First-principles data

When Ca2VI6 (P-31m) is calculated with rVV10, the elastic constant C44 is 5.33 GPa, the highest zone-centre vibration of the computed cell is 204.7 cm⁻¹, the largest spin moment on one atom is 2.745 μB and the Poisson's ratio (Hill average) is 0.292. We ran MACE-MPA-0 (machine-learned potential) on Ir7Rh2 (P-31m) and found that its elastic constant C44 is 194.5 GPa, its Poisson's ratio (Hill average) is 0.279, its longitudinal speed of sound in a polycrystal is 5.866 km/s, its transverse speed of sound in a polycrystal is 3.247 km/s and its elastic Debye temperature is 443.8 K. When Ni5Al2 (R-3m) is calculated with EAM (force field), the elastic constant C44 is 32.54 GPa, the Poisson's ratio (Hill average) is 0.362, the longitudinal speed of sound in a polycrystal is 5.006 km/s, the transverse speed of sound in a polycrystal is 2.328 km/s and the elastic Debye temperature is 336.9 K. When Ti8Fe3Ag (P4/mmm) is calculated with PET-OMat-S (machine-learned potential), the elastic constant C44 is 56.49 GPa, the Poisson's ratio (Hill average) is 0.302, the longitudinal speed of sound in a polycrystal is 5.930 km/s, the transverse speed of sound in a polycrystal is 3.157 km/s and the elastic Debye temperature is 426.1 K. We ran EAM (force field) on Co2NiPd (P4/nmm) and found that its elastic constant C44 is 100.6 GPa, its Poisson's ratio (Hill average) is 0.351, its longitudinal speed of sound in a polycrystal is 5.115 km/s, its transverse speed of sound in a polycrystal is 2.450 km/s and its elastic Debye temperature is 357.5 K. We ran MACE-MPA-0 (machine-learned potential) on BaAcGaO4 (I4mm) and found that its elastic constant C44 is 56.90 GPa, its Poisson's ratio (Hill average) is 0.296, its longitudinal speed of sound in a polycrystal is 4.966 km/s, its transverse speed of sound in a polycrystal is 2.673 km/s and its elastic Debye temperature is 359.6 K. When ordered TiGa0.5Al1.5 (R-3m) (same cell size and shape as Hf2GaAl3) is calculated with DFT-r2SCAN, the elastic constant C44 is 80.58 GPa, the Poisson's ratio (Hill average) is 0.144, the longitudinal speed of sound in a polycrystal is 6.936 km/s, the transverse speed of sound in a polycrystal is 4.472 km/s and the elastic Debye temperature is 569.7 K. When SrNi2B2N (I4/mmm) is calculated with SevenNet-0 (machine-learned potential), the elastic constant C44 is 45.31 GPa, the Poisson's ratio (Hill average) is 0.371, the longitudinal speed of sound in a polycrystal is 6.325 km/s, the transverse speed of sound in a polycrystal is 2.868 km/s and the elastic Debye temperature is 426.2 K. We ran PET-OMat-S (machine-learned potential) on CdBiSeS (R3m) and found that its elastic constant C44 is 17.00 GPa, its Poisson's ratio (Hill average) is 0.407, its longitudinal speed of sound in a polycrystal is 3.011 km/s, its transverse speed of sound in a polycrystal is 1.193 km/s and its elastic Debye temperature is 136.6 K. When ZrNbGe2Sb2 (P4mm) is calculated with PET-MAD-S 1.6 (machine-learned potential), the elastic constant C44 is 88.97 GPa, the Poisson's ratio (Hill average) is 0.180, the longitudinal speed of sound in a polycrystal is 5.084 km/s, the transverse speed of sound in a polycrystal is 3.178 km/s and the elastic Debye temperature is 382.5 K. When CdYAl (P63/mmc) is calculated with MACE-MPA-0 (machine-learned potential), the elastic constant C44 is 43.96 GPa, the Poisson's ratio (Hill average) is 0.186, the longitudinal speed of sound in a polycrystal is 4.573 km/s, the transverse speed of sound in a polycrystal is 2.840 km/s and the elastic Debye temperature is 328.1 K. When Hf2CoCuGe2 (P3m1) is calculated with PET-OMat-S (machine-learned potential), the elastic constant C44 is 92.25 GPa, the Poisson's ratio (Hill average) is 0.265, the longitudinal speed of sound in a polycrystal is 4.740 km/s, the transverse speed of sound in a polycrystal is 2.680 km/s and the elastic Debye temperature is 352.7 K.